Simulation summary

compound; space group; theory; remark; result
LiYTiO₄; P4/nmm; DFT (r2SCAN); -; magnetic moment 0.00 μB per formula unit
Sr₂CrO₃; Immm; TM; other calculations of this phase find no net moment; total magnetic moment per formula unit 3.16 μB
CsFeMoO5; Pnma; r²SCANh; -; total magnetic moment 0.00 μB per formula unit
WCoRu; Imm2; optB88-vdW; another spin order may be lower; total spin moment 0.91 μB per formula unit
Cu₄Mn₇O₁₆; C222₁; DFT (r2SCAN); the magnetic order is undecided; magnetic moment per formula unit 21.00 μB
Mn₂GeCl₆; C2/m; DFT (r2SCAN); other calculations of this phase find no net moment; magnetic moment 10.00 μB/formula unit
Gd3Cu3Bi4; I-43d; PBE+U; -; net magnetic moment 0.00 μB per formula unit
Ba₅In₃HfTa₃O₁₈; P2₁/m; DFT (r2SCAN); -; total spin moment 0.00 μB per formula unit